## sternbergite (AgFe2S3)
r2SCAN results
C11: 86.7 GPa
C12: 41.1 GPa
C13: 29.1 GPa
C22: 73.4 GPa
C23: 23.5 GPa
C33: 39.5 GPa

## Cr2CoRu in Immm, No. 71
r2SCAN results
C11: 232 GPa
C12: 137 GPa
C13: 122 GPa
C22: 288 GPa
C23: 62.6 GPa
C33: 306 GPa

## La3Fe2 in C2/m, No. 12
r2SCAN results
C46: -2.5 GPa

## Mn5Sb in Cmmm, No. 65
r2SCAN results
C11: 132 GPa
C12: 41.7 GPa
C13: 42.5 GPa
C22: 92.7 GPa
C23: 44.5 GPa
C33: 128 GPa

## SrCa3Rh in P-1, No. 2
r2SCAN results
C44: 9.3 GPa
C55: 8.9 GPa
C66: 13.2 GPa
C14: 3.5 GPa
C15: -2.7 GPa
C16: 0.4 GPa

## Ba6Bi2AsP in P21/c, No. 14
r2SCAN+rVV10 results
C46: -0.2 GPa

## NiIn5 in Pmma, No. 51
r2SCAN results
C44: 17.4 GPa
C55: 20.7 GPa
C66: 26.9 GPa

## Mo4N3 in Imm2, No. 44
r2SCAN results
C11: 626 GPa
C12: 219 GPa
C13: 209 GPa
C22: 603 GPa
C23: 233 GPa
C33: 653 GPa

## KFeF4 (potassium tetrafluoroferrate(III)) in Cmcm, No. 63
r2SCAN+U results
C44: 25.4 GPa
C55: 25.7 GPa
C66: 11.1 GPa

## C4H10N3O5P in P-1, No. 2
r2SCAN+rVV10 results
C24: 7.5 GPa
C25: -0.2 GPa
C26: 2.2 GPa
C34: 8.4 GPa
C35: -0.9 GPa
C36: 0.2 GPa

## C24H24N6O8S2Zn in P-1
r2SCAN+rVV10 results
C24: -0.7 GPa
C25: 3.5 GPa
C26: -3.0 GPa
C34: -28.7 GPa
C35: 35.0 GPa
C36: -10.7 GPa

## Lu2MoO6 in I-42m, No. 121
r2SCAN results
C11: 182 GPa
C12: 128 GPa
C13: 111 GPa
C33: 236 GPa
C44: 40.7 GPa
C66: 99.7 GPa

## Ag2MgTiS4 in I-4, No. 82
r2SCAN results
C11: 73.9 GPa
C12: 54.0 GPa
C13: 54.0 GPa
C33: 69.6 GPa
C44: 15.5 GPa
C66: 17.1 GPa

## La4Ag2S in C2/m
r2SCAN results
C11: 59.1 GPa
C12: 38.9 GPa
C13: 41.3 GPa
C22: 73.8 GPa
C23: 40.2 GPa
C33: 78.8 GPa

## VPt3 in Pm-3m, No. 221
r2SCAN results
C11: 368 GPa
C12: 193 GPa
C44: 141 GPa

## Sr6SeS5 in C2/m, No. 12
r2SCAN+rVV10 results
C11: 97.1 GPa
C12: 26.5 GPa
C13: 35.2 GPa
C22: 97.1 GPa
C23: 35.2 GPa
C33: 88.4 GPa

## Y3AgGa3Ge2 in P-62m, No. 189
r2SCAN results
C11: 110 GPa
C12: 65.9 GPa
C13: 58.3 GPa
C33: 156 GPa
C44: 54.5 GPa

## C5H4CoNO3P in P21/c, No. 14
r2SCAN+rVV10 results
C11: 44.2 GPa
C12: 19.3 GPa
C13: 22.2 GPa
C22: 41.3 GPa
C23: 21.0 GPa
C33: 27.9 GPa

## MgRuB in Fddd, No. 70
r2SCAN results
C11: 245 GPa
C12: 147 GPa
C13: 118 GPa
C22: 244 GPa
C23: 98.2 GPa
C33: 303 GPa

## CaTe2O5 in P21/c, No. 14
r2SCAN results
C11: 80.2 GPa
C12: 5.8 GPa
C13: 31.1 GPa
C22: 58.7 GPa
C23: 11.7 GPa
C33: 65.0 GPa

## LaPt in Cmcm, No. 63
r2SCAN results
C44: 32.5 GPa
C55: 28.6 GPa
C66: 14.7 GPa

## YRuIrGa2 in I-4m2, No. 119
r2SCAN results
C11: 215 GPa
C12: 91.1 GPa
C13: 109 GPa
C33: 188 GPa
C44: 21.4 GPa
C66: 70.6 GPa

## Rh2Zn in Cm, No. 8
r2SCAN results
C11: 351 GPa
C12: 147 GPa
C13: 181 GPa
C22: 347 GPa
C23: 142 GPa
C33: 314 GPa

## BaZn(CN2)2 in Pbca, No. 61
r2SCAN results
C44: 26.0 GPa
C55: 25.8 GPa
C66: 20.1 GPa

## WMoSi4 in C2/m, No. 12
r2SCAN results
C11: 551 GPa
C12: 98.7 GPa
C13: 87.7 GPa
C22: 436 GPa
C23: 114 GPa
C33: 461 GPa

## Fe5Ti3O12 in P1, No. 1
r2SCAN+U results
C24: 14.4 GPa
C25: -2.0 GPa
C26: -2.7 GPa
C34: 14.5 GPa
C35: 1.4 GPa
C36: -0.3 GPa

## CrSO4·3H2O in Cc
r2SCAN+U and HSE06 results
C44: 10.2 GPa
C55: 21.3 GPa
C66: 18.0 GPa
C15: -3.9 GPa
C25: -1.4 GPa
C35: -13.0 GPa

## Ba2Zn(BO3)2 in R-3m
r2SCAN results
remark: elastically unstable
C11: 207 GPa
C12: 148 GPa
C13: 51.8 GPa
C33: 112 GPa
C44: -0.9 GPa
C14: 36.1 GPa

## C6H4BrNO in P21/c
r2SCAN+rVV10 results
C46: 0.2 GPa

## PtSnSe in P213, No. 198
r2SCAN results
C11: 215 GPa
C12: 67.3 GPa
C44: 53.8 GPa

## MgNi3Al2 in P4/mmm, No. 123
r2SCAN results
C11: 185 GPa
C12: 119 GPa
C13: 108 GPa
C33: 176 GPa
C44: 107 GPa
C66: 104 GPa

## Ba3Sr(C2O4)4 in P1
r2SCAN results
C44: 6.9 GPa
C55: 17.5 GPa
C66: 24.8 GPa
C14: -7.2 GPa
C15: -4.1 GPa
C16: -2.5 GPa